{"compound": "gadolinium niobate", "space_group": "P2/c, #13", "method": "CHGNet 0.3.0 (machine-learned potential)", "volume of the conventional unit cell [Å³]": 156.2, "number of atoms in the cell": 12}
{"compound": "Bi₈Se₃P", "space_group": "P3m1, #156", "method": "PBE+D3(BJ)", "unit cell volume (Z = 1) [Å³]": 349.3, "volume per atom [Å³]": 29.11}
{"compound": "SrMg₄Ga₂", "space_group": "Cmmm, #65", "method": "DFT-PBEsol", "cell volume V (Z = 2) [Å³]": 326.9}
{"compound": "Hf6NiBi2", "space_group": "P-62m", "method": "HSEsol", "volume of the conventional unit cell [Å³]": 187.2, "number of atoms in the cell": 9, "volume per atom [Å³]": 20.80}
{"compound": "MoReS₂Te₂", "space_group": "Pm, #6", "method": "PBE+D3(BJ)", "volume of the unit cell (Z = 2) [Å³]": 249.0}
{"compound": "NaHfSe₂", "space_group": "P6₃/mmc, #194", "method": "r²SCAN+rVV10", "volume of the conventional unit cell (8 atoms) [Å³]": 173.4}
{"compound": "RbK3VO4", "space_group": "P-1", "method": "PBE+U", "unit cell volume (18 atoms) [Å³]": 360.4}
{"compound": "Mg₂ZrO₄", "space_group": "C2/m, #12", "method": "r²SCANh", "unit cell volume [Å³]": 179.3, "number of atoms in the cell": 14, "volume per atom [Å³]": 12.81}